Calculated properties

We ran r2SCAN+rVV10 on CsRb3S2 (P2_1/m) and found that its formation energy is -1.25 eV per atom.
We ran DFT (PBE) on TiCrCoNiSb2 (R3m) (1 + 1 superlattice) and found that its formation energy is -0.25 eV per atom.